{"compound": "GeNb₂O₈Sr", "space_group": "C2/m, no. 12", "system": "-3% biaxial strain in the (001) plane", "method": "DFT-PBEsol", "E_strain [meV per atom]": 9.389, "mean in-plane stress σ∥ (positive = tensile) [GPa]": -3.314}
{"compound": "MoNbS₆Ti", "space_group": "P3m1, no. 156", "method": "r²SCAN+rVV10", "ΔEf [eV atom⁻¹]": -1.25}
{"compound": "AlMgPt₂Sr", "space_group": "I4̄m2, no. 119", "method": "DFT-r2SCAN", "real part of the dielectric constant at a wavelength of 633 nm": -6.9, "ε2 at 633 nm": 13}
{"compound": "LiO₂Y", "space_group": "P6₃/mmc, no. 194", "method": "DFT-HSE06", "absorption edge at α = 10 μm⁻¹ [eV]": 5.850, "optical reflectance for 589 nm light [%]": 7.244, "real part of the complex refractive index at 589 nm": 1.736, "extinction coefficient at 589 nm": 0.000, "real part of the complex refractive index at 193 nm": 2.135, "extinction coefficient at 193 nm": 0.500}
{"compound": "F₆MgMnZn", "space_group": "P3̄1c, no. 163", "method": "r²SCAN+U", "EFG tensor eigenvalue Vzz for F [×10²¹ V/m²]": -6.41, "F quadrupolar asymmetry parameter ηQ": 0.76}
{"compound": "Ni2PtSb6", "space_group": "P-31m", "method": "DFT-r2SCAN", "absolute value of the nuclear quadrupole coupling constant of antimony [MHz]": 180, "highest nuclear quadrupole resonance frequency of antimony [MHz]": 51.3}
{"compound": "BSe", "space_group": "Fmm2, no. 42", "method": "RPA@r²SCAN", "E − E(R3̄m) [meV per atom]": 19.56}
{"compound": "In₂Rh₃Ti₂", "space_group": "R3̄m, no. 166", "method": "DFT-r2SCAN", "In 5p orbital occupancy per atom": 2.2, "occupied In 5p band centre relative to EF [eV]": -3.30}
{"compound": "C₂CdCoO₆", "space_group": "R3̄, no. 148", "system": "S-for-O substitution (S_{O}), 1 in 24", "method": "HISS", "calculated largest gap near EF [eV]": 5.047, "calculated energy of the lowest unoccupied state relative to the highest occupied state [eV]": 5.047, "net spin magnetic moment per cell [Bohr magnetons]": 12, "largest local spin magnetic moment μ_spin [Bohr magnetons]": 2.750}
{"compound": "YAuS2", "space_group": "R-3m", "method": "r²SCAN+rVV10 with HSE06 band edges", "p-type limit of EF − EV [eV]": 0.12, "n-type pinning energy below the conduction band minimum [eV]": 1.29}
{"compound": "CGaNb₂ MAX phase", "system": "Sn-for-Ga substitution (Sn_{Ga}), 1 in 8", "method": "DFT-HSE06", "electronic density of states near the Fermi level (within about 0.4 eV) [states/eV per atom]": 0.319}
{"compound": "Bi3Ga5O12", "space_group": "Ia-3d", "method": "DFT-r2SCAN", "vib. free energy (50 K) [meV per atom]": 60, "vib. free energy (100 K) [meV per atom]": 58, "vib. free energy (200 K) [meV per atom]": 46, "vib. free energy (298 K) [meV per atom]": 27, "vib. free energy (600 K) [meV per atom]": -69, "vib. free energy (1000 K) [meV per atom]": -252}
{"compound": "scheelite-type HfO₄Si", "method": "DFT-r2SCAN", "stiffness matrix element C11 [GPa]": 474, "stiffness matrix element C12 [GPa]": 200, "stiffness matrix element C13 [GPa]": 160, "stiffness matrix element C33 [GPa]": 356, "stiffness matrix element C44 [GPa]": 105, "stiffness matrix element C66 [GPa]": 158}
{"compound": "Rb3Sb2OCl10", "space_group": "I4/mmm", "method": "r²SCAN+rVV10", "reflectivity at 450 nm [%]": 9, "reflectivity at 550 nm [%]": 9, "reflectivity at 633 nm [%]": 7, "reflectivity at 650 nm [%]": 7}
{"compound": "AlPt₃", "space_group": "Pmmn, no. 59", "method": "DFT-PBEsol", "mean atomic volume [Å³ per atom]": 14.7}
{"compound": "Au₄MnPd₁₅", "space_group": "P4/mmm, no. 123", "method": "r²SCAN + SOC", "magnetocrystalline anisotropy field μ₀H_A [T]": 1.1, "magnetic hardness parameter √(K/(μ₀M_s²))": 1.36, "upper bound on (BH)_max [kJ/m³]": 16, "spin contribution to the magnetization [T]": 0.29}
{"compound": "LuN₃W", "space_group": "C2/c, no. 15", "method": "DFT-r2SCAN", "static dielectric constant κ": 14.7}
{"compound": "MgPtZn", "space_group": "Cmcm, no. 63", "method": "DFT-r2SCAN", "interband imaginary permittivity ε″ at 0.5 eV": 54, "interband imaginary permittivity ε″ at 0.75 eV": 21, "interband imaginary permittivity ε″ at 1 eV": 19, "interband imaginary permittivity ε″ at 1.25 eV": 24, "interband imaginary permittivity ε″ at 1.5 eV": 16, "interband imaginary permittivity ε″ at 2 eV": 9.3}
{"compound": "CoF₆MgSr", "space_group": "P3̄1c, no. 163", "method": "r²SCAN+U", "net magnetic moment μ [μB/atom]": 0.33}
{"compound": "sarcopside-type Ni₃O₈P₂", "method": "r²SCAN+U", "pressure coefficient of the highest-frequency mode [cm-1/GPa]": 3.1, "γi of the highest-frequency mode": 0.30, "lowest mode Grüneisen parameter γi, excluding modes below 50 cm-1": 0.15, "modulus of volume elasticity [GPa]": 109}
{"compound": "MgRb₂Se₂", "space_group": "Ibam, no. 72", "method": "r²SCAN+rVV10", "⟨V_Bader⟩(Rb) [Å3]": 30.6, "⟨V_Bader⟩(Mg) [Å3]": 6.5, "⟨V_Bader⟩(Se) [Å3]": 48.9}
{"compound": "Hg2STe", "space_group": "Pmc21", "method": "DFT-r2SCAN", "ΔEf [eV atom⁻¹]": -0.17}
{"compound": "AgAl₂Sc₄Zn", "space_group": "R3̄m, no. 166", "method": "DFT-r2SCAN", "Al 3p orbital occupancy per atom": 2.9, "occupied Al 3p band centre relative to EF [eV]": -2.17}
{"compound": "non-crystalline Hf–Al–O (29.9 at.% Hf, 4.1 at.% Al and 66 at.% O)", "method": "r²SCAN+rVV10", "remark": "a learned potential made the glass", "density (d) [g cm⁻³]": 9.084, "Young's modulus [GPa]": 157.495, "⟨CN_cation⟩": 6.319, "average bond distance [Å]": 2.089, "E_form [eV atom⁻¹]": -3.677}